We ran r2SCAN on La4Sn2O (lanthanum tin oxide) (I4/mmm) and found that its bulk modulus B is 62 GPa.